When Li5Mn3(PO4)4 (Pm) is calculated with r2SCAN+U, the energy above the ground-state hull is 16 meV/atom, the electronic DOS g(EF) is 0.13 per eV per atom, the bare electronic specific heat coefficient γ is 8.4 mJ/(mol K²) and the density is 3.32 g/cm³. When TiW4Si3 (I4/mcm) is calculated with r2SCAN, harmonic, the r2SCAN ratio of the top to the bottom of the first phonon gap (1 if gapless) is 1.05, the r2SCAN ZPE is 44.1 meV/atom and the vib. entropy (298 K, r2SCAN) is 215.2 J/(mol K). In experiments on MgS (Fm-3m), the heat capacity is 45.6 J/(mol K) (298 K). In experiments on MgS (cubic, Fm-3m), the linear thermal expansion coefficient is 14.6 10⁻⁶/K and the standard entropy is 50.3 J/(mol K) (298 K). When B3 MgS is calculated with GGA-PBEsol, the direction-averaged CLTE at 300 K is 4.439 ppm/°C, the overall Grueneisen parameter (T = 300 K) is 0.482, the constant-pressure heat capacity at 300 K is 43.90 J/(mol K) and the entropy at 298.15 K is 51.76 J/(mol K). When Ba3In2GeSi (Imm2) is calculated with r²SCAN, the energy above the ground-state hull is 47 meV/atom, the cohesion energy is 3.37 eV/atom, the electronic DOS g(EF) is 0.37 per eV per atom, the bare electronic specific heat coefficient γ is 6.16 mJ/(mol K²) and the density is 5.12 g/cm³. When TlAgHg2S4 (I-42m) is calculated with r2SCAN+rVV10, the energy above the ground-state hull is 36 meV/atom, the cohesion energy is 2.61 eV/atom, the electronic DOS g(EF) is 0.004 per eV per atom, the bare electronic specific heat coefficient γ is 0.08 mJ/(mol K²), the density is 6.87 g/cm³ and the SOC-corrected formation energy is -0.202 eV/atom. We ran r²SCAN on ScRh3In2 (Cmmm) and found that its energy above the ground-state hull is 12 meV/atom, its cohesion energy is 4.97 eV/atom, its electronic DOS g(EF) is 0.29 per eV per atom, its bare electronic specific heat coefficient γ is 4.14 mJ/(mol K²) and its density is 9.86 g/cm³. We ran r2SCAN, harmonic, at constant volume on NaPt4Ge2 (P42/mnm) and found that its r2SCAN harmonic phonon heat capacity at 298 K is 167.3 J/(mol K). We ran PBEsol+DMFT on TiV3S8 (Immm) and found that its coefficient of the T-linear term in the electronic heat capacity is 29.74 mJ/(mol K²). When MgZr3NiIr2Al2 (Amm2) is calculated with r²SCAN, the energy above the ground-state hull is 28 meV/atom, the cohesion energy is 5.76 eV/atom, the electronic DOS g(EF) is 0.57 per eV per atom, the bare electronic specific heat coefficient γ is 11.97 mJ/(mol K²), the density is 8.51 g/cm³ and the SOC-corrected formation energy is -0.772 eV/atom. We ran r2SCAN+U on CaNiRuO6 (C2) and found that its vibrational entropy at 50 K is 9.9 J/(mol K), its vibrational entropy at 100 K is 38.7 J/(mol K), its vibrational entropy at 200 K is 103.5 J/(mol K), its vibrational entropy at 298 K is 162.9 J/(mol K), its vibrational entropy at 600 K is 296.1 J/(mol K) and its vibrational entropy at 1000 K is 405.0 J/(mol K). We ran r²SCAN on Sc5Zr (P-62m) and found that its energy above the ground-state hull is 20 meV/atom, its cohesion energy is 4.29 eV/atom, its electronic DOS g(EF) is 1.02 per eV per atom, its bare electronic specific heat coefficient γ is 14.46 mJ/(mol K²) and its density is 3.57 g/cm³. When LiYMgWN4 (Pc) is calculated with r2SCAN, harmonic, the r2SCAN ratio of the top to the bottom of the first phonon gap (1 if gapless) is 1.13, the r2SCAN ZPE is 73.5 meV/atom and the vib. entropy (298 K, r2SCAN) is 145.6 J/(mol K). We ran r²SCAN on Eu3Sc2O7 (Cmc21) and found that its energy above the ground-state hull is 0.0 meV/atom, its cohesion energy is 6.36 eV/atom, its electronic DOS g(EF) is 0.98 per eV per atom, its bare electronic specific heat coefficient γ is 27.6 mJ/(mol K²) and its density is 6.68 g/cm³. We ran r²SCAN on TiMn2Ga4 (I4/mmm) and found that its energy above the ground-state hull is 74 meV/atom, its cohesion energy is 3.48 eV/atom, its electronic DOS g(EF) is 0.44 per eV per atom, its bare electronic specific heat coefficient γ is 7.21 mJ/(mol K²) and its density is 7.05 g/cm³. When MoCu3S4 (P-43m) is calculated with PBEsol+DMFT, the coefficient of the T-linear term in the electronic heat capacity is 33.688 mJ/(mol K²). When BaMn2NP (Cmcm) (at 10 GPa) is calculated with PBEsol+DMFT (remark: not the ground state), the coefficient of the T-linear term in the electronic heat capacity is 52.65 mJ/(mol K²). We ran PBEsol+DMFT on TiP (Fm-3m) and found that its coefficient of the T-linear term in the electronic heat capacity is 3.662 mJ/(mol K²). When Nb4V2CN (P-3m1) is calculated with PBEsol+DMFT, the coefficient of the T-linear term in the electronic heat capacity is 52.600 mJ/(mol K²). We ran r²SCAN on Ba3CaPt (P41) and found that its energy above the ground-state hull is 61 meV/atom, its cohesion energy is 3.20 eV/atom, its electronic DOS g(EF) is 0.77 per eV per atom, its bare electronic specific heat coefficient γ is 9.05 mJ/(mol K²), its density is 4.20 g/cm³ and its SOC-corrected formation energy is -0.397 eV/atom. We ran r²SCAN on ZrTi3Nb (C2/m) and found that its energy above the ground-state hull is 97 meV/atom, its cohesion energy is 5.14 eV/atom, its electronic DOS g(EF) is 1.34 per eV per atom, its bare electronic specific heat coefficient γ is 15.80 mJ/(mol K²) and its density is 5.81 g/cm³. Experiment gives ZrN (Fm-3m) a linear thermal expansion coefficient of 7.2 10⁻⁶/K (B1 (NaCl)), a heat capacity of 9.65 cal/(mol K) (298.15 K, low-temperature calorimetry) and a standard entropy of 38.89 J/(mol K) (298 K). We ran GGA-PBEsol on rocksalt ZrN and found that its direction-averaged CLTE at 300 K is 6.071 ppm/°C, its overall Grueneisen parameter (T = 300 K) is 1.773, its constant-pressure heat capacity at 300 K is 39.90 J/(mol K) and its entropy at 298.15 K is 37.30 J/(mol K). When NiCoP2O7 (C2) is calculated with r2SCAN+U, the Cv(50 K) is 28 J/(mol K), the Cv(100 K) is 75 J/(mol K), the Cv(200 K) is 141 J/(mol K), the Cv(298 K) is 180 J/(mol K), the Cv(600 K) is 238 J/(mol K) and the Cv(1000 K) is 258 J/(mol K). We ran PBEsol+DMFT on Ti3Pd5 (P4/mmm) (+3% biaxial strain in the (001) plane, other dimensions held) and found that its coefficient of the T-linear term in the electronic heat capacity is 13.920 mJ/(mol K²). When SrRhNiBiSb (P4/nmm) (+6.75% shear strain between [100] and [001]) is calculated with PBEsol+DMFT, the coefficient of the T-linear term in the electronic heat capacity is 8.800 mJ/(mol K²). In experiments on Mn3P2 (phase not stated), the density is 5.12 g/cm³ (291 K). We ran r²SCAN on Mn3P2 (C2/m) and found that its energy above the ground-state hull is 0.0 meV/atom, its cohesion energy is 3.85 eV/atom, its electronic DOS g(EF) is 0.45 per eV per atom, its bare electronic specific heat coefficient γ is 5.35 mJ/(mol K²) and its density is 5.55 g/cm³. When Ta2CrIr (P4/mmm) (-3.6% biaxial strain in the (001) plane, other dimensions held) is calculated with PBEsol+DMFT, the coefficient of the T-linear term in the electronic heat capacity is 5.648 mJ/(mol K²). When LaCu2ZnGa (I-4m2) is calculated with r²SCAN, the energy above the ground-state hull is 61 meV/atom, the cohesion energy is 3.55 eV/atom, the electronic DOS g(EF) is 0.76 per eV per atom, the bare electronic specific heat coefficient γ is 8.90 mJ/(mol K²) and the density is 7.30 g/cm³. We ran r2SCAN+rVV10 on melt-quenched amorphous As19Ge20Te61 (remark: a learned potential made the glass) and found that its vibrational entropy at 300 K is 5.57 k_B per atom and its zero-point vibrational energy is 20.9 meV/atom. When Co2RhS4 (C2/m) is calculated with r²SCAN, the energy above the ground-state hull is 92 meV/atom, the cohesion energy is 4.30 eV/atom, the electronic DOS g(EF) is 0.33 per eV per atom, the bare electronic specific heat coefficient γ is 5.53 mJ/(mol K²) and the density is 5.63 g/cm³. When SrCaLa2Pt (P4/mmm) is calculated with r²SCAN, the energy above the ground-state hull is 82 meV/atom, the cohesion energy is 3.96 eV/atom, the electronic DOS g(EF) is 1.00 per eV per atom, the bare electronic specific heat coefficient γ is 11.75 mJ/(mol K²), the density is 5.07 g/cm³ and the SOC-corrected formation energy is -0.465 eV/atom. When BaGa2Ge2 (P-3m1) is calculated with r²SCAN, the energy above the ground-state hull is 93 meV/atom, the cohesion energy is 3.49 eV/atom, the electronic DOS g(EF) is 0.15 per eV per atom, the bare electronic specific heat coefficient γ is 1.75 mJ/(mol K²) and the density is 5.64 g/cm³. When Ba5PdAu2N (Cmc21) is calculated with r²SCAN, the energy above the ground-state hull is 64 meV/atom, the cohesion energy is 3.50 eV/atom, the electronic DOS g(EF) is 0.60 per eV per atom, the bare electronic specific heat coefficient γ is 12.78 mJ/(mol K²), the density is 6.54 g/cm³ and the SOC-corrected formation energy is -0.609 eV/atom.